Compound, Symmetry, System, Functional, Remark, Result
quartz (silica), No. 154, Mg_Si–Li_i pair, HSE06, -, "binding energy of the complex (Mg_Si′ + Li_i^{•} -> (Mg_Si–Li_i)^{×}, positive if bound) 1.72 eV; binding energy of the complex (Mg_Si′′ + Li_i^{•} -> (Mg_Si–Li_i)′, positive if bound) 2.75 eV"
monoclinic hafnia, -, N_O–S_O pair, HSE06, a level of N_O–S_O may be missing, "binding energy of the complex (N_O′ + S_O^{••} -> (N_O–S_O)^{•}, positive if bound) 1.91 eV; binding energy of the complex (N_O′ + S_O^{×} -> (N_O–S_O)′, positive if bound) 0.13 eV"
silicon (Si), -, Ge_Si–Na_i pair, HSE06, -, "binding energy of the complex (Fermi energy at the valence band edge, positive if bound) 0.06 eV; binding energy of the complex (Fermi energy at mid-gap, positive if bound) 0.06 eV; binding energy of the complex (Fermi energy at the conduction band edge, positive if bound) 0.06 eV; binding energy of the complex (neutral defects, positive if bound) 0.06 eV"